Computed values

Pt₄Sc₅Ge₆ (Immm, orthorhombic) | DFT-r2SCAN | absorption of a small sphere in water (400 to 700 nm): 11 μm²/μm³ | absorption of a small sphere in water (700 to 1350 nm): 4.2 μm²/μm³
Ni₅Pr (P6/mmm, hexagonal) | DFT-r2SCAN | absorption of a small sphere in water (400 to 700 nm): 16 μm²/μm³ | absorption of a small sphere in water (700 to 1350 nm): 4.0 μm²/μm³
Sc3Pd4Sn4 (Immm) | DFT-r2SCAN | absorption of a small sphere in water (400 to 700 nm): 16 μm²/μm³ | absorption of a small sphere in water (700 to 1350 nm): 5.1 μm²/μm³
CoFe₂Ti₃ (P4/mmm, tetragonal) | DFT-r2SCAN | absorption of a small sphere in water (400 to 700 nm): 9.0 μm²/μm³ | absorption of a small sphere in water (700 to 1350 nm): 4.3 μm²/μm³
Sn₄Ga₂In₅ (C2/m, monoclinic) | DFT-r2SCAN | absorption of a small sphere in water (400 to 700 nm): 4.8 μm²/μm³ | absorption of a small sphere in water (700 to 1350 nm): 1.3 μm²/μm³
Zn₈Mg₃Ca (P3m1, trigonal) | DFT-r2SCAN | absorption of a small sphere in water (400 to 700 nm): 9.1 μm²/μm³ | absorption of a small sphere in water (700 to 1350 nm): 2.7 μm²/μm³
MoFe4Ni (F-43m) | DFT-r2SCAN | absorption of a small sphere in water (400 to 700 nm): 9.8 μm²/μm³ | absorption of a small sphere in water (700 to 1350 nm): 3.4 μm²/μm³
CaAsI (P2₁/m, monoclinic) | r2SCAN+rVV10 | absorption of a small sphere in water (400 to 700 nm): 15 μm²/μm³ | absorption of a small sphere in water (700 to 1350 nm): 3.5 μm²/μm³
rock-salt zinc(II) selenide | DFT-r2SCAN | absorption of a small sphere in water (400 to 700 nm): 2.3 μm²/μm³ | absorption of a small sphere in water (700 to 1350 nm): 0.33 μm²/μm³
Ni₆ScP₄ (P6̄m2, hexagonal) | DFT-r2SCAN | absorption of a small sphere in water (400 to 700 nm): 15 μm²/μm³ | absorption of a small sphere in water (700 to 1350 nm): 6.9 μm²/μm³
PtMg₂BaGe (I4mm, tetragonal) | DFT-r2SCAN | absorption of a small sphere in water (400 to 700 nm): 17 μm²/μm³ | absorption of a small sphere in water (700 to 1350 nm): 5.3 μm²/μm³
high-temperature Ir₂LaSi₂ | DFT-r2SCAN | absorption of a small sphere in water (400 to 700 nm): 17 μm²/μm³ | absorption of a small sphere in water (700 to 1350 nm): 5.8 μm²/μm³